DFT results

r2SCAN+rVV10 gives SiCl<sub>4</sub> (silicon tetrachloride) (P2<sub>1</sub>/c, #14) a rate of change of the band gap with pressure of 10.7 meV/GPa, a calculated bandgap volume deformation potential α<sub>V</sub> of -0.08 eV, a calculated hydrostatic deformation potential of the lowest direct gap (dE/d ln V) of -0.20 eV and an incompressibility K of 7.8 GPa.
DFT-r2SCAN predicts that TaNbO<sub>4</sub> (I4<sub>1</sub>md, #109) has a rate of change of the band gap with pressure of -5.4 meV/GPa, a calculated bandgap volume deformation potential α<sub>V</sub> of 1.46 eV, a calculated hydrostatic deformation potential of the lowest direct gap (dE/d ln V) of 0.99 eV and an incompressibility K of 268 GPa.
r2SCAN+U gives CaBiFeO<sub>5</sub> (P2<sub>1</sub>/c, #14) a rate of change of the band gap with pressure of 29.4 meV/GPa, a calculated bandgap volume deformation potential α<sub>V</sub> of -2.49 eV, a calculated hydrostatic deformation potential of the lowest direct gap (dE/d ln V) of -2.46 eV, a volume scaling exponent of the magnetic moment of 0.02 and an incompressibility K of 84.5 GPa.
r2SCAN+rVV10 gives C<sub>6</sub>H<sub>6</sub>KNaO<sub>7</sub> (P-1, #2) a rate of change of the band gap with pressure of -43.8 meV/GPa, a calculated bandgap volume deformation potential α<sub>V</sub> of 0.93 eV, a calculated hydrostatic deformation potential of the lowest direct gap (dE/d ln V) of 0.75 eV and an incompressibility K of 21.3 GPa.
r2SCAN+U predicts that CrO(PO<sub>4</sub>) (Cc, #9) has a rate of change of the band gap with pressure of -25.0 meV/GPa, a calculated bandgap volume deformation potential α<sub>V</sub> of 1.00 eV, a calculated hydrostatic deformation potential of the lowest direct gap (dE/d ln V) of 0.98 eV, a volume scaling exponent of the magnetic moment of 0.04 and an incompressibility K of 39.9 GPa.
DFT-r2SCAN predicts that LaMg3P3 (P63/mmc) has a rate of change of the band gap with pressure of -31.9 meV/GPa, a calculated bandgap volume deformation potential α<sub>V</sub> of 2.05 eV, a calculated hydrostatic deformation potential of the lowest direct gap (dE/d ln V) of 1.92 eV and an incompressibility K of 64.2 GPa.
DFT-r2SCAN predicts that BiB2O4F (P32) has a rate of change of the band gap with pressure of 7.2 meV/GPa, a calculated bandgap volume deformation potential α<sub>V</sub> of -0.69 eV, a calculated hydrostatic deformation potential of the lowest direct gap (dE/d ln V) of -2.13 eV and an incompressibility K of 95.1 GPa.
DFT-r2SCAN predicts that Nb<sub>2</sub>O<sub>3</sub> (niobium(III) oxide) (R-3, #148) has a rate of change of the band gap with pressure of 8.9 meV/GPa, a calculated bandgap volume deformation potential α<sub>V</sub> of -1.38 eV, a calculated hydrostatic deformation potential of the lowest direct gap (dE/d ln V) of 0.13 eV and an incompressibility K of 155 GPa.
r2SCAN+rVV10 predicts that C<sub>2</sub>H<sub>3</sub>KN<sub>4</sub>O<sub>4</sub> (P2<sub>1</sub>/c, #14) has a rate of change of the band gap with pressure of -65.3 meV/GPa, a calculated bandgap volume deformation potential α<sub>V</sub> of 1.48 eV, a calculated hydrostatic deformation potential of the lowest direct gap (dE/d ln V) of 1.29 eV and an incompressibility K of 22.6 GPa.
DFT-r2SCAN gives Cs<sub>2</sub>Ca<sub>2</sub>Be<sub>3</sub>F<sub>12</sub> (P2<sub>1</sub>3, #198) a rate of change of the band gap with pressure of 150 meV/GPa, a calculated bandgap volume deformation potential α<sub>V</sub> of -4.45 eV, a calculated hydrostatic deformation potential of the lowest direct gap (dE/d ln V) of -4.47 eV and an incompressibility K of 29.6 GPa.